DFT results

K3Tb(PO4)2 (P21/m) / DFT (r2SCAN) / average on-site force constant of K: 52 N/m / average on-site force constant of Tb: 219 N/m / average on-site force constant of P: 1014 N/m / average on-site force constant of O: 317 N/m